{"compound": "La4PtO7", "space_group": "C2/m", "method": "r2SCAN", "cohesive energy Ec including the spin-orbit interaction [eV per atom]": 6.56}
{"compound": "Pt(NH3)4Cl2·4NH3", "space_group": "P21/c", "method": "r²SCAN+rVV10", "cohesive energy Ec including the spin-orbit interaction [eV per atom]": 3.40}
{"compound": "Rb₅IrO₆", "space_group": "C2/m", "method": "r2SCAN", "cohesive energy Ec including the spin-orbit interaction [eV per atom]": 3.56}
{"compound": "Li₂Hf(OH)₆", "space_group": "R3̄", "method": "r²SCAN+rVV10", "cohesive energy Ec including the spin-orbit interaction [eV per atom]": 4.55}